Computed values

CuAuAl2O4 in P-6m2 by r2SCAN+U -> unit-cell volume 84.40 Å³, number of formula units Z 1, volume per atom 10.55 Å³
Al2SiTe in Pna2_1 by r2SCAN+rVV10 -> unit cell volume 419.7 Å³, number of formula units Z 4
wurtzite CdS by AM05 -> volume of the conventional unit cell 101.3 Å³, number of formula units Z 2
SrSiCl6 in Fm-3m by DFT (LDA) -> unit-cell volume 989.9 Å³, number of atoms in the cell 32, volume per atom 30.93 Å³
HfTa4Sb4 in I4/m by DFT-PBEsol -> conventional cell volume 376.3 Å³, number of formula units Z 2, volume per atom 20.90 Å³
SrCaCu2As2 in P-3m1 by WC -> volume of the conventional unit cell 124.6 Å³, number of atoms in the cell 6
Ga2TeSe in R3m by vdW-DF-C09 -> conventional cell volume (hexagonal axes, 12 atoms) 331.4 Å³, volume per atom 27.62 Å³
Ti5NbCo6 in Immm by r2SCAN+rVV10 -> volume of the unit cell (Z = 2) 307.5 Å³, volume per atom 12.81 Å³
Hf2MnIr2NiAl2 in P-4m2 by DFT (r2SCAN) -> unit cell volume (Z = 1) 117.9 Å³
ScTi4N5 in C2/m by DFT (r2SCAN) -> unit cell volume (20 atoms) 196.0 Å³
Hf3SnO8 in Amm2 by DFT-PBEsol -> unit cell volume 263.8 Å³, number of formula units Z 2
PtCd3 in I4/mmm by OFR2 -> volume of the unit cell (8 atoms) 145.2 Å³